DFT results

According to the study of doping limits (r2SCAN, against HSE06's band edges), BaBe₂N₂ (I4/mcm) has a VBM-referenced Fermi energy at the hole-doping limit of 0.31 eV and an upper limit of the Fermi level under n-type doping, measured down from the CBM of -1.20 eV.